First-principles data

formula	symmetry	theory	result
Eu4As2O	I4/mmm	r²SCAN+rVV10	net magnetic moment 28.0 μB per formula unit
Pd5AgTe	P4/mmm	r²SCAN	magnetic moment per formula unit 0.00 μB
TaTiO4	P-42_1m	LDA	net magnetic moment per formula unit 0.33 μB
BeCO3	P1	r²SCAN+rVV10	net magnetic moment per formula unit 0.00 μB